DFT results

* Mg15ZnO16 [P4/mmm], holes: r2SCAN + spin-orbit coupling thermopower at 900 K for a doping level of 1e+18 cm⁻³ 790 μV/K, thermopower at 900 K for a doping level of 1e+19 cm⁻³ 592 μV/K, thermopower at 900 K for a doping level of 1e+20 cm⁻³ 394 μV/K, thermopower at 900 K for a doping level of 1e+21 cm⁻³ 206 μV/K
* G-La2Si2O7 [P21/c], holes: HSE06 + spin-orbit coupling (remark: The holes are so heavy that they may hop rather than move in bands, which the calculation assumes) thermopower at 900 K for a doping level of 1e+18 cm⁻³ 845 μV/K, thermopower at 900 K for a doping level of 1e+19 cm⁻³ 647 μV/K, thermopower at 900 K for a doping level of 1e+20 cm⁻³ 448 μV/K, thermopower at 900 K for a doping level of 1e+21 cm⁻³ 252 μV/K
* Ba1 O6 Sn1 Sr1 Zr1 [F-43m], conduction electrons: HSE06 + spin-orbit coupling thermopower at 900 K for a doping level of 1e+18 cm⁻³ -686 μV/K, thermopower at 900 K for a doping level of 1e+19 cm⁻³ -490 μV/K, thermopower at 900 K for a doping level of 1e+20 cm⁻³ -310 μV/K, thermopower at 900 K for a doping level of 1e+21 cm⁻³ -171 μV/K
* magnesium tungsten oxide Mg3WO6 [R-3], conduction electrons: HSE06 + spin-orbit coupling thermopower at 900 K for a doping level of 1e+18 cm⁻³ -844 μV/K, thermopower at 900 K for a doping level of 1e+19 cm⁻³ -645 μV/K, thermopower at 900 K for a doping level of 1e+20 cm⁻³ -447 μV/K, thermopower at 900 K for a doping level of 1e+21 cm⁻³ -247 μV/K
* La2BiInO7 [Imma], holes: r2SCAN + spin-orbit coupling thermopower at 900 K for a doping level of 1e+18 cm⁻³ 696 μV/K, thermopower at 900 K for a doping level of 1e+19 cm⁻³ 499 μV/K, thermopower at 900 K for a doping level of 1e+20 cm⁻³ 303 μV/K, thermopower at 900 K for a doping level of 1e+21 cm⁻³ 118 μV/K
* Cu4 P8 Si1 [I41/a], p-type carriers: HSE06 + spin-orbit coupling thermopower at 900 K for a doping level of 1e+18 cm⁻³ 733 μV/K, thermopower at 900 K for a doping level of 1e+19 cm⁻³ 535 μV/K, thermopower at 900 K for a doping level of 1e+20 cm⁻³ 337 μV/K, thermopower at 900 K for a doping level of 1e+21 cm⁻³ 146 μV/K
* magnesium sulfide [F-43m], conduction electrons: HSE06 + spin-orbit coupling thermopower at 900 K for a doping level of 1e+18 cm⁻³ -493 μV/K, thermopower at 900 K for a doping level of 1e+19 cm⁻³ -301 μV/K, thermopower at 900 K for a doping level of 1e+20 cm⁻³ -159 μV/K
* magnesium vanadium oxide Mg4V2O9 [P-3c1], p-type carriers: HSE06 + spin-orbit coupling thermopower at 900 K for a doping level of 1e+18 cm⁻³ 809 μV/K, thermopower at 900 K for a doping level of 1e+19 cm⁻³ 611 μV/K, thermopower at 900 K for a doping level of 1e+20 cm⁻³ 413 μV/K, thermopower at 900 K for a doping level of 1e+21 cm⁻³ 218 μV/K
* barium yttrium indium selenide Ba2YInSe5 [Cmc21], conduction electrons: r2SCAN + spin-orbit coupling thermopower at 900 K for a doping level of 1e+18 cm⁻³ -500 μV/K, thermopower at 900 K for a doping level of 1e+19 cm⁻³ -306 μV/K, thermopower at 900 K for a doping level of 1e+20 cm⁻³ -142 μV/K
* CdC5ONH5Cl2 [C2/c], holes: r2SCAN + spin-orbit coupling thermopower at 900 K for a doping level of 1e+18 cm⁻³ 755 μV/K, thermopower at 900 K for a doping level of 1e+19 cm⁻³ 556 μV/K, thermopower at 900 K for a doping level of 1e+20 cm⁻³ 357 μV/K, thermopower at 900 K for a doping level of 1e+21 cm⁻³ 148 μV/K
* Ag2 Ge1 Pb1 S4 [Ama2], p-type carriers: r2SCAN + spin-orbit coupling (remark: The undoped crystal's own electrons and holes change the coefficient by 10 μV/K or more up to 10¹⁸ per cm³ at 900 K, and the second set's often at heavier doping and lower temperature too. Those values hang on the gap, and on giving electrons and holes the same relaxation time. r2SCAN usually makes a gap too narrow) thermopower at 900 K for a doping level of 1e+18 cm⁻³ 686 μV/K, thermopower at 900 K for a doping level of 1e+19 cm⁻³ 499 μV/K, thermopower at 900 K for a doping level of 1e+20 cm⁻³ 303 μV/K, thermopower at 900 K for a doping level of 1e+21 cm⁻³ 126 μV/K
* potassium tetraperoxotantalate [I-42m], p-type carriers: HSE06 + spin-orbit coupling (remark: The holes are so heavy that they may hop rather than move in bands, which the calculation assumes) thermopower at 900 K for a doping level of 1e+18 cm⁻³ 829 μV/K, thermopower at 900 K for a doping level of 1e+19 cm⁻³ 630 μV/K, thermopower at 900 K for a doping level of 1e+20 cm⁻³ 432 μV/K, thermopower at 900 K for a doping level of 1e+21 cm⁻³ 233 μV/K
* barium tin fluoride Ba4SnF10 [I4/m], p-type carriers: HSE06 + spin-orbit coupling (remark: The holes are so heavy that they may hop rather than move in bands, which the calculation assumes) thermopower at 900 K for a doping level of 1e+18 cm⁻³ 771 μV/K, thermopower at 900 K for a doping level of 1e+19 cm⁻³ 573 μV/K, thermopower at 900 K for a doping level of 1e+20 cm⁻³ 373 μV/K, thermopower at 900 K for a doping level of 1e+21 cm⁻³ 164 μV/K
* copper beryllium gallium telluride CuBe2GaTe4 [I-42m], p-type carriers: r2SCAN + spin-orbit coupling (remark: The undoped crystal's own electrons and holes change the coefficient by 10 μV/K or more up to 10¹⁸ per cm³ at 900 K, and the second set's often at heavier doping and lower temperature too. Those values hang on the gap, and on giving electrons and holes the same relaxation time. r2SCAN usually makes a gap too narrow. HSE06 gives these bands a gap of 1.37 eV) thermopower at 900 K for a doping level of 1e+18 cm⁻³ 565 μV/K, thermopower at 900 K for a doping level of 1e+19 cm⁻³ 409 μV/K, thermopower at 900 K for a doping level of 1e+20 cm⁻³ 230 μV/K, thermopower at 900 K for a doping level of 1e+21 cm⁻³ 99 μV/K
* KLaS2 [R-3m], electrons: HSE06 + spin-orbit coupling thermopower at 900 K for a doping level of 1e+18 cm⁻³ -687 μV/K, thermopower at 900 K for a doping level of 1e+19 cm⁻³ -489 μV/K, thermopower at 900 K for a doping level of 1e+20 cm⁻³ -294 μV/K, thermopower at 900 K for a doping level of 1e+21 cm⁻³ -120 μV/K
* calcium lutetium oxide CaLu2O4 [Fd-3m], conduction electrons: HSE06 + spin-orbit coupling thermopower at 900 K for a doping level of 1e+18 cm⁻³ -523 μV/K, thermopower at 900 K for a doping level of 1e+19 cm⁻³ -327 μV/K, thermopower at 900 K for a doping level of 1e+20 cm⁻³ -148 μV/K